{"compound": "La4Rh3Si", "space_group": "Pmm2", "method": "r²SCAN", "spread of the superconducting gap over the Fermi surface in r2SCAN, with any correction for spin-orbit coupling [%]": 38, "London penetration depth without defects in r2SCAN, with any correction for spin-orbit coupling [nm]": 89, "coherence length without defects in r2SCAN, with any correction for spin-orbit coupling [nm]": 215, "product of λ and the phonons' mean square energy in r2SCAN, with any correction for spin-orbit coupling [meV²]": 83, "logarithmic mean energy of the phonons that couple in r2SCAN, with any correction for spin-orbit coupling [meV]": 6.9}
{"compound": "MgSc2S3", "space_group": "P-3m1", "method": "r²SCAN", "spread of the superconducting gap over the Fermi surface in r2SCAN, with any correction for spin-orbit coupling [%]": 99, "London penetration depth without defects in r2SCAN, with any correction for spin-orbit coupling [nm]": 77, "coherence length without defects in r2SCAN, with any correction for spin-orbit coupling [nm]": 138, "product of λ and the phonons' mean square energy in r2SCAN, with any correction for spin-orbit coupling [meV²]": 268, "logarithmic mean energy of the phonons that couple in r2SCAN, with any correction for spin-orbit coupling [meV]": 18.1}